Crystal, Space group, Functional, Result
La₂Pt₃GaGe₄, P4̄m2, r2SCAN, ρ × λ (worst axis) 34.4 ×10⁻¹⁶ Ω m²
BaMg₂PdAl, P4/mmm, r2SCAN, ρ × λ (worst axis) 42.5 ×10⁻¹⁶ Ω m²; spin polarization of the current 32 %
In₈Sn₂Bi, C2/m, r2SCAN, ρ × λ (worst axis) 16.6 ×10⁻¹⁶ Ω m²
NaZr₂F₈, C2/m, r2SCAN, ρ × λ (worst axis) 756 ×10⁻¹⁶ Ω m²; spin polarization of the current 100 %
Ba₂AlSbAs, P2₁/m, r2SCAN+rVV10, ρ × λ (worst axis) 223 ×10⁻¹⁶ Ω m²
Mg7Sn, I4/mmm, r2SCAN, ρ × λ (worst axis) 12.4 ×10⁻¹⁶ Ω m²
Hf₆ZnBi₂, P6̄2m, r2SCAN, ρ × λ (worst axis) 68.4 ×10⁻¹⁶ Ω m²
Y₈AsP₃Te₄, R3̄m, r2SCAN+rVV10, ρ × λ (worst axis) 45.6 ×10⁻¹⁶ Ω m²
NbRhTe₅, Cmcm, r2SCAN+rVV10, ρ × λ (worst axis) 53.6 ×10⁻¹⁶ Ω m²
Hf2Cu2Sn, P4/mbm, r2SCAN, ρ × λ (worst axis) 42.6 ×10⁻¹⁶ Ω m²
Tb₅Ge₃B, P6₃/mcm, r2SCAN, ρ × λ (worst axis) 48.3 ×10⁻¹⁶ Ω m²
Pd₆Ag₂Ge, P6̄2m, r2SCAN, ρ × λ (worst axis) 17.7 ×10⁻¹⁶ Ω m²
YMg4Pd, Pmma, r2SCAN, ρ × λ (worst axis) 27.3 ×10⁻¹⁶ Ω m²
Ti₂Co₂Ga, P4/mbm, r2SCAN, ρ × λ (worst axis) 13.1 ×10⁻¹⁶ Ω m²
Ni2PdNpO8, Cmmm, r2SCAN+U, ρ × λ (worst axis) 114 ×10⁻¹⁶ Ω m²; spin polarization of the current 100 %
Ba2PdZnAl6, R-3m, r2SCAN, ρ × λ (worst axis) 32.1 ×10⁻¹⁶ Ω m²